Task: estimate the r²SCAN+U result for tetragonal Ba2LuUO6 [I4/m].
Answer: barium 5p occupation number per atom 5.9, Ba 5p-band center vs. VBM (occupied states) -12.06 eV, lutetium 5d occupation number per atom 1.2, Lu 5d-band center vs. VBM (occupied states) -3.44 eV, lutetium 4f occupation number per atom 14 and Lu 4f-band center vs. VBM (occupied states) -2.61 eV